the junction between In0.1875Al0.0625Ga0.75Sb and AlSb, (001) orientation, at the in-plane lattice constant of GaSb was studied in HSE06 + SOC, where its CBO (AlSb − In0.1875Al0.0625Ga0.75Sb) equals 0.462 eV, its VBO (In0.1875Al0.0625Ga0.75Sb − AlSb) equals 0.480 eV, its calculated band gap of In0.1875Al0.0625Ga0.75Sb equals 0.514 eV and its calculated band gap of AlSb equals 1.456 eV.
Within DFT (r2SCAN), NaCl-type terbium nitride is found to have an α_e of 0.511, a binding energy of the electron polaron of 32 meV, an electron polaron mass of 0.19 m0, a hole Fröhlich coupling constant of 0.798, a binding energy E_pol of a hole polaron of 51 meV and a polaron effective mass m_p* (holes) of 0.55 m0.